Calculated properties

B4 magnesium selenide, reaction: uptake_O2 by the RPA on a reaction (on r²SCAN's orbitals) -> energy given off on taking up O2 by the RPA 6.55 eV per molecule